| Crystal | Symmetry | Case | Functional | Calculated energy band gap [eV] |
|---|---|---|---|---|
| cubic Ca4Po3Te | Pm-3m | biaxial ε∥ = +3.6%, (001) plane | DD-r2SCANH | 2.75 |